First-principles data

- LiCd2AlTe4 (I-42m): AM05 cell volume (16 atoms) 513.5 Å³, volume per atom 32.10 Å³
- trigonal PbMg₃SeTe₃ (P3m1, No. 156): r2SCAN meta-GGA cell volume (8 atoms) 276.4 Å³
- Zr4NiGa (P4/mcc): r2SCAN meta-GGA unit cell volume 233.1 Å³, number of formula units Z 2, volume per atom 19.42 Å³
- orthorhombic Eu₄Pd₅P₅ (Cmcm, No. 63): PBE+U volume of the conventional unit cell (56 atoms) 1130 Å³
- orthorhombic Ca₂Bi₂O₇ (Imma, No. 74): r2SCAN meta-GGA volume of the unit cell (Z = 4) 621.7 Å³
- tetragonal BaLaS₂Br (P4/nmm, No. 129): DFT (PBEsol) unit cell volume 285.0 Å³, number of formula units Z 2, volume per atom 28.50 Å³
- cubic VNiSi (F4̄3m, No. 216): DFT (PBEsol) volume of the conventional unit cell 159.3 Å³, number of formula units Z 4, volume per atom 13.27 Å³
- tetragonal Ba₂OTe (P4/nmm, No. 129): r2SCAN+D4 volume of the unit cell (8 atoms) 256.2 Å³
- NbSn2Se3S3 (Cm): rVV10 unit cell volume (18 atoms) 451.4 Å³, volume per atom 25.08 Å³
- orthorhombic FeTi₃O₈ (Cmmm, No. 65): r2SCAN+U volume of the unit cell 249.6 Å³, number of formula units Z 2, volume per atom 10.40 Å³
- PuIn3 (Pm-3m): OFR2 unit cell volume (4 atoms) 96.30 Å³, volume per atom 24.08 Å³
- TaWMoP3 (Cm): r2SCAN meta-GGA conventional cell volume 178.5 Å³, number of atoms in the cell 12
- triclinic CuAs₂O₆ (P1̄, No. 2): SevenNet-l3i5 (machine-learned potential) cell volume V 138.9 Å³, number of formula units Z 1
- tetragonal MoOI₄ (I4/m, No. 87): vdW-DF3-opt2 volume of the conventional unit cell 361.0 Å³, number of formula units Z 2
- monoclinic InGeF₃ (P2₁, No. 4): r2SCAN+rVV10 conventional cell volume 179.3 Å³, number of atoms in the cell 10
- monoclinic Li₄ZrCO₆ (C2, No. 5): MACE-MPA-0 (machine-learned potential) unit cell volume 280.0 Å³, number of atoms in the cell 24
- hexagonal iridium (P6₃/mmc, No. 194): MEAM (force field) conventional cell volume 56.65 Å³, number of atoms in the cell 4
- hexagonal MgZrAu₂ (P6₃/mmc, No. 194): DFT (PBEsol) cell volume 151.1 Å³, number of formula units Z 2
- cubic Ta₈Si₇C (Fm3̄m, No. 225): DFT (PBE) unit-cell volume (64 atoms) 1056 Å³
- Sc2CoSiN4 (P-6m2): SevenNet-l3i5 (machine-learned potential) conventional cell volume 90.35 Å³, number of formula units Z 1, volume per atom 11.29 Å³
- orthorhombic TaCoIr (Imma, No. 74): DFT (PBEsol) volume of the conventional unit cell (12 atoms) 167.6 Å³
- Ta6B4C5 (C2/m): r2SCAN meta-GGA unit cell volume (Z = 2) 304.8 Å³
- tetragonal Sc₄Co₃Au (P4/mmm, No. 123): r2SCAN meta-GGA cell volume (Z = 1) 132.3 Å³
- tetragonal PbCaZr₂O₆ (P4/mmm, No. 123): DFT-LDA unit cell volume (Z = 1) 136.3 Å³, volume per atom 13.63 Å³
- rhombohedral ordered CdSe₀.₅Te₀.₅ (R3̄m, No. 166): DFT (PBEsol) volume of the unit cell (hexagonal axes) 296.8 Å³, number of atoms in the cell 12
- monoclinic Ag₂HgP₂ (C2/m, No. 12): r2SCAN+rVV10 conventional cell volume (10 atoms) 208.7 Å³
- O'3-sodium nickel oxide: optB88-vdW cell volume V 80.24 Å³, number of atoms in the cell 8, volume per atom 10.03 Å³
- hexagonal CrH (P63/mmc): vdW-DF3-opt2 unit-cell volume (Z = 2) 26.44 Å³
- tetragonal BaSiN₂ (I4̄2d, No. 122): SCAN+rVV10 cell volume (16 atoms) 228.6 Å³
- cubic Ga₄P₃N (P4̄3m, No. 215): PET-OMAD-S (machine-learned potential) volume of the unit cell (8 atoms) 140.8 Å³
- rhombohedral SrC₆ (R3̄m, No. 166): DFT (PBEsol) unit cell volume (hexagonal axes) 236.4 Å³, number of atoms in the cell 21
- BaCu2F7 (Imma): r2SCAN meta-GGA cell volume (Z = 4) 610.8 Å³